First-principles data

Formula & Symmetry & Functional & Remark & Result \\
\hline
In3Ga3AsP5 & Cm & GFN1-xTB (tight binding) & - & cell volume V (Z = 2) 580.6 Å³ \\
CsRbSnI6 & F-43m & r2SCAN+D3(BJ) & - & unit-cell volume (Z = 4) 1568 Å³ \\
rhombohedral Sc$_{6}$YBiO$_{12}$ & R-3 & r2SCAN meta-GGA & - & unit cell volume (hexagonal axes, 60 atoms) 779.5 Å³; volume per atom 12.99 Å³ \\
tetragonal LaOI & P4/nmm & SevenNet-l3i5+D3(BJ) (machine-learned potential) & - & unit-cell volume (Z = 2) 156.5 Å³ \\
Zr4VCr3Ge4 & C2/m & r2SCAN meta-GGA & doubtful: the cells may be in different spin or electronic states, so their differences needn't come from the stated change & cell volume 414.6 Å³; number of atoms in the cell 24 \\
tetragonal BaLaCu$_{2}$Ge$_{2}$ & P4mm & r2SCAN+SOC & - & cell volume (Z = 1) 141.8 Å³; volume per atom 23.64 Å³ \\
Sr2Mn2OSe2F2 & I4/mmm & r2SCAN+rVV10 & - & cell volume (Z = 2) 318.0 Å³; volume per atom 17.67 Å³ \\
6H hexagonal perovskite BaGeO$_{3}$ & - & r2SCAN meta-GGA & - & conventional cell volume (30 atoms) 372.6 Å³ \\
GeSb2Te4 & R3m & rev-vdW-DF2 & - & unit cell volume (hexagonal axes) 654.7 Å³; number of formula units Z 3 \\
tetragonal TaAgZn$_{6}$ & P4/mmm & r2SCAN meta-GGA & - & volume of the conventional unit cell (8 atoms) 119.1 Å³ \\
Lu6(BO3)4(CO3)2(C2O4) & C2/c & r2SCAN meta-GGA & - & cell volume V (Z = 4) 1868 Å³ \\
TaMoCo4 & P-3m1 & GGA-PBEsol & - & unit cell volume (Z = 2) 142.7 Å³ \\
triclinic Rb$_{2}$OsBrCl$_{6}$ & P-1 & r2SCAN+rVV10 & - & unit-cell volume 296.5 Å³; number of formula units Z 1; volume per atom 29.65 Å³ \\
orthorhombic VMn$_{2}$NiAs$_{2}$ & Pmc2$_{1}$ & r2SCAN meta-GGA & - & conventional cell volume 171.0 Å³; number of atoms in the cell 12 \\
tetragonal CuAlTe$_{2}$ & I-42d & PET-OMAD-S+D3(BJ) (machine-learned potential) & - & unit cell volume (16 atoms) 416.4 Å³ \\
monoclinic NbPt$_{2}$Se$_{3}$Te$_{3}$ & Cm & rev-vdW-DF2 & - & cell volume (Z = 2) 443.4 Å³; volume per atom 24.63 Å³ \\